First-principles data

| formula | space group | method | K0 [GPa] |
|---|---|---|---|
| intermetallic Au3Cu4In2 | C2/m, No. 12 | r2SCAN meta-GGA | 131 |